DFT results

Compound	Symmetry	Case	Theory	Remark	Result
Ba2 O6 Pt1 Zr1	Fm-3m	antisite Pt on the Ba sublattice	r²SCAN with HSE06 band edges	-	(0/+) defect level below the bottom of the conduction band 2.46 eV
Ba2VN3	Cmce	interstitial N	r²SCAN with HSE06 band edges	further charges may be stable	(2+/3+) defect level below the bottom of the conduction band 2.40 eV; (+/2+) defect level above the top of the valence band 0.38 eV; (+/2+) defect level below the bottom of the conduction band 2.02 eV; (0/+) defect level below the bottom of the conduction band 1.93 eV
Ge1 Hg2 O4	Fddd	O-site F	r²SCAN+rVV10 with HSE06 band edges	-	(0/+) defect level below the bottom of the conduction band 0.04 eV
ordered In0.2Al0.8Sb	Imm2	antisite Sb on the In sublattice	DD-RSH-CAM	-	(+/2+) defect level below the bottom of the conduction band 1.19 eV; (0/+) defect level below the bottom of the conduction band 0.80 eV
ZnBr2	I41/acd	O on Br's site, site 16d at 0 0.25 0.0	DD-RSH-CAM	-	(+/2+) defect level below the bottom of the conduction band 5.83 eV; (-/0) defect level above the top of the valence band 3.55 eV; (-/0) defect level below the bottom of the conduction band 2.60 eV